Calculated properties

compound & symmetry & case & method & remark & result \\
\hline
BiIrS & No. 198 & hole carriers & HSE06 with spin–orbit coupling & - & thermoelectric power at 900 K and a carrier density of 1e+18 cm⁻³ 656 μV K⁻¹; thermoelectric power at 900 K and a carrier density of 1e+19 cm⁻³ 477 μV K⁻¹; thermoelectric power at 900 K and a carrier density of 1e+20 cm⁻³ 283 μV K⁻¹; thermoelectric power at 900 K and a carrier density of 1e+21 cm⁻³ 109 μV K⁻¹ \\
wolframite-type magnesium wolframate & - & electron transport & r2SCAN with spin–orbit coupling & - & thermoelectric power at 900 K and a carrier density of 1e+18 cm⁻³ -814 μV K⁻¹; thermoelectric power at 900 K and a carrier density of 1e+19 cm⁻³ -615 μV K⁻¹; thermoelectric power at 900 K and a carrier density of 1e+20 cm⁻³ -418 μV K⁻¹; thermoelectric power at 900 K and a carrier density of 1e+21 cm⁻³ -225 μV K⁻¹ \\
tetragonal zircon bismuth vanadium tetraoxide & - & electron transport & r2SCAN with spin–orbit coupling & - & thermoelectric power at 900 K and a carrier density of 1e+18 cm⁻³ -776 μV K⁻¹; thermoelectric power at 900 K and a carrier density of 1e+19 cm⁻³ -577 μV K⁻¹; thermoelectric power at 900 K and a carrier density of 1e+20 cm⁻³ -378 μV K⁻¹; thermoelectric power at 900 K and a carrier density of 1e+21 cm⁻³ -178 μV K⁻¹ \\
Ge4As2Te7 & R-3m & holes & r2SCAN with spin–orbit coupling & The undoped crystal's own electrons and holes change the coefficient by 10 μV/K or more up to 10¹⁸ per cm³ at 300 K, up to 10¹⁹ at 600 K and up to 10²⁰ at 900 K, and the second set's often at heavier doping and lower temperature too. Those values hang on the gap, and on giving electrons and holes the same relaxation time. r2SCAN can close a real gap & thermoelectric power at 900 K and a carrier density of 1e+21 cm⁻³ 90 μV K⁻¹ \\
iridium triarsenide & No. 204 & hole carriers & r2SCAN with spin–orbit coupling & The undoped crystal's own electrons and holes change the coefficient by 10 μV/K or more up to 10¹⁸ per cm³ at 600 K and up to 10¹⁸ at 900 K, and the second set's often at heavier doping and lower temperature too. Those values hang on the gap, and on giving electrons and holes the same relaxation time. r2SCAN usually makes a gap too narrow. HSE06 gives these bands a gap of 0.78 eV & thermoelectric power at 900 K and a carrier density of 1e+18 cm⁻³ 173 μV K⁻¹; thermoelectric power at 900 K and a carrier density of 1e+19 cm⁻³ 156 μV K⁻¹; thermoelectric power at 900 K and a carrier density of 1e+20 cm⁻³ 69 μV K⁻¹ \\
ruthenium tribromide & No. 59 & electron transport & HSE06 with spin–orbit coupling & - & thermoelectric power at 900 K and a carrier density of 1e+18 cm⁻³ -536 μV K⁻¹; thermoelectric power at 900 K and a carrier density of 1e+19 cm⁻³ -527 μV K⁻¹; thermoelectric power at 900 K and a carrier density of 1e+20 cm⁻³ -334 μV K⁻¹; thermoelectric power at 900 K and a carrier density of 1e+21 cm⁻³ -136 μV K⁻¹ \\
BiSc(BO₃)₂ & No. 148 & hole carriers & r2SCAN with spin–orbit coupling & - & thermoelectric power at 900 K and a carrier density of 1e+18 cm⁻³ 831 μV K⁻¹; thermoelectric power at 900 K and a carrier density of 1e+19 cm⁻³ 632 μV K⁻¹; thermoelectric power at 900 K and a carrier density of 1e+20 cm⁻³ 434 μV K⁻¹; thermoelectric power at 900 K and a carrier density of 1e+21 cm⁻³ 235 μV K⁻¹ \\
HfTi₂N₄ & No. 63 & hole carriers & HSE06 with spin–orbit coupling & - & thermoelectric power at 900 K and a carrier density of 1e+18 cm⁻³ -11 μV K⁻¹; thermoelectric power at 900 K and a carrier density of 1e+19 cm⁻³ -8 μV K⁻¹; thermoelectric power at 900 K and a carrier density of 1e+20 cm⁻³ 24 μV K⁻¹; thermoelectric power at 900 K and a carrier density of 1e+21 cm⁻³ 86 μV K⁻¹ \\
As2Se2S & C2/m & holes & HSE06 with spin–orbit coupling & - & thermoelectric power at 900 K and a carrier density of 1e+18 cm⁻³ 681 μV K⁻¹; thermoelectric power at 900 K and a carrier density of 1e+19 cm⁻³ 497 μV K⁻¹; thermoelectric power at 900 K and a carrier density of 1e+20 cm⁻³ 303 μV K⁻¹; thermoelectric power at 900 K and a carrier density of 1e+21 cm⁻³ 131 μV K⁻¹ \\
NiN₂Se₂ & No. 12 & electron transport & HSE06 with spin–orbit coupling & - & thermoelectric power at 900 K and a carrier density of 1e+18 cm⁻³ -53 μV K⁻¹; thermoelectric power at 900 K and a carrier density of 1e+19 cm⁻³ -80 μV K⁻¹; thermoelectric power at 900 K and a carrier density of 1e+20 cm⁻³ -261 μV K⁻¹; thermoelectric power at 900 K and a carrier density of 1e+21 cm⁻³ -201 μV K⁻¹ \\
HfNi₃ & No. 166 & electron transport & r2SCAN with spin–orbit coupling & The undoped crystal's own electrons and holes change the coefficient by 10 μV/K or more up to 10²¹ per cm³ at 300 K, up to 10²¹ at 600 K and up to 10²¹ at 900 K, and the second set's often at heavier doping and lower temperature too. Those values hang on the overlap, and on giving electrons and holes the same relaxation time. HSE06 gives these bands no gap & thermoelectric power at 900 K and a carrier density of 1e+18 cm⁻³ -5 μV K⁻¹; thermoelectric power at 900 K and a carrier density of 1e+19 cm⁻³ -5 μV K⁻¹; thermoelectric power at 900 K and a carrier density of 1e+20 cm⁻³ -6 μV K⁻¹; thermoelectric power at 900 K and a carrier density of 1e+21 cm⁻³ -13 μV K⁻¹ \\
AgAlSiTe4 & I-4 & holes & HSE06 with spin–orbit coupling & - & thermoelectric power at 900 K and a carrier density of 1e+18 cm⁻³ 673 μV K⁻¹; thermoelectric power at 900 K and a carrier density of 1e+19 cm⁻³ 476 μV K⁻¹; thermoelectric power at 900 K and a carrier density of 1e+20 cm⁻³ 289 μV K⁻¹; thermoelectric power at 900 K and a carrier density of 1e+21 cm⁻³ 132 μV K⁻¹ \\
WO(P₂O₇) & No. 12 & electron transport & r2SCAN with spin–orbit coupling & - & thermoelectric power at 900 K and a carrier density of 1e+18 cm⁻³ -770 μV K⁻¹; thermoelectric power at 900 K and a carrier density of 1e+19 cm⁻³ -572 μV K⁻¹; thermoelectric power at 900 K and a carrier density of 1e+20 cm⁻³ -373 μV K⁻¹; thermoelectric power at 900 K and a carrier density of 1e+21 cm⁻³ -173 μV K⁻¹ \\
SmSF & No. 129 & electron transport & HSE06 & - & thermoelectric power at 900 K and a carrier density of 1e+18 cm⁻³ -524 μV K⁻¹; thermoelectric power at 900 K and a carrier density of 1e+19 cm⁻³ -327 μV K⁻¹; thermoelectric power at 900 K and a carrier density of 1e+20 cm⁻³ -147 μV K⁻¹ \\
Bi4Ti3O12 & Cc & holes & HSE06 with spin–orbit coupling & - & thermoelectric power at 900 K and a carrier density of 1e+18 cm⁻³ 789 μV K⁻¹; thermoelectric power at 900 K and a carrier density of 1e+19 cm⁻³ 591 μV K⁻¹; thermoelectric power at 900 K and a carrier density of 1e+20 cm⁻³ 392 μV K⁻¹; thermoelectric power at 900 K and a carrier density of 1e+21 cm⁻³ 193 μV K⁻¹ \\
PdF4 & Fdd2 & electrons & r2SCAN with spin–orbit coupling & The undoped crystal's own electrons and holes change the coefficient by 10 μV/K or more up to 10¹⁹ per cm³ at 900 K, and the second set's often at heavier doping and lower temperature too. Those values hang on the gap, and on giving electrons and holes the same relaxation time. r2SCAN usually makes a gap too narrow. HSE06 gives these bands a gap of 2.97 eV; The electrons are so heavy that they may hop rather than move in bands, which the calculation assumes & thermoelectric power at 900 K and a carrier density of 1e+18 cm⁻³ -457 μV K⁻¹; thermoelectric power at 900 K and a carrier density of 1e+19 cm⁻³ -654 μV K⁻¹; thermoelectric power at 900 K and a carrier density of 1e+20 cm⁻³ -469 μV K⁻¹; thermoelectric power at 900 K and a carrier density of 1e+21 cm⁻³ -269 μV K⁻¹ \\